Pb2TiGeO6 [I4mm], temperature: 300, bands: hse06, carriers: holes, doping: 19; strained cells' stresses (r²SCAN+rVV10); longitudinal modulus M passed to AMSET 170 GPa